crystal; method; work of separation [J m-2]; shortest film–substrate distance [angstrom]; ΔΦ (Ti9Se2 relative to TaNi2) [eV]
Pbam Ti9Se2(010) on I4/mmm TaNi2(112), fit 3; r2SCAN+rVV10; 3.47; 2.28; -0.422